| formula | symmetry | method | result |
|---|---|---|---|
| Ni<sub>2</sub>O<sub>6</sub>SbTl | R3 | r²SCAN+U shifted to the HSE06 gap | calculated blueshift of the absorption onset from the bandgap 0.43 eV; absorption threshold for vertical transitions at α = 10 μm⁻¹ 3.47 eV; α<sub>direct</sub> at λ = 589 nm 0.31 per μm; maximum theoretical PV efficiency for a 0.5-micrometer-thick absorber (direct absorption only) 13.6 % |
| Cs<sub>2</sub>H<sub>4</sub>Mg | I4/mmm | r²SCAN | static k value 9.2 |
| LaPPd | P6<sub>3</sub>/mmc | r²SCAN | phonon contribution to the Helmholtz free energy (T = 50 K) 27 meV atom⁻¹; phonon contribution to the Helmholtz free energy (T = 100 K) 22 meV atom⁻¹; phonon contribution to the Helmholtz free energy (T = 200 K) 0.0 meV atom⁻¹; phonon contribution to the Helmholtz free energy (T = 298 K) -33 meV atom⁻¹; phonon contribution to the Helmholtz free energy (T = 600 K) -178 meV atom⁻¹; phonon contribution to the Helmholtz free energy (T = 1000 K) -430 meV atom⁻¹ |
| LuNiO<sub>3</sub> | Imma | r²SCAN | calculated E<sub>CBM</sub> − E<sub>VBM</sub> in the gapped spin channel 1.46 eV |